Calculated properties

* brannerite-type cadmium metavanadate (C2/m, monoclinic), O interstitial: r²SCAN with HSE06 band edges (4+/3+) thermodynamic transition level below the conduction band edge 3.59 eV, (1+/0) thermodynamic transition level above the valence band edge 1.29 eV, (1+/0) thermodynamic transition level below the conduction band edge 2.40 eV, (0/2-) thermodynamic transition level above the valence band edge 2.73 eV, (0/2-) thermodynamic transition level below the conduction band edge 0.96 eV
* delafossite copper gallium oxide (R-3m, rhombohedral), Ga interstitial: r²SCAN with HSE06 band edges (remark: further charges may be stable) (3+/2+) thermodynamic transition level below the conduction band edge 2.32 eV, (2+/1+) thermodynamic transition level above the valence band edge 0.79 eV, (2+/1+) thermodynamic transition level below the conduction band edge 1.66 eV
* non-crystalline Si40N40O20, vacancy on the O site, mean over sites: HSE06 (remark: this method failed its lab check in oxides; a learned potential made the glass) (2+/0) thermodynamic transition level below the conduction band edge 3.82 eV
* La6WO12 (R-3), Gd on La's site: r²SCAN with HSE06 band edges (remark: further charges may be stable; 4f levels left out) (2+/1+) thermodynamic transition level below the conduction band edge 3.82 eV, (1+/0) thermodynamic transition level below the conduction band edge 3.67 eV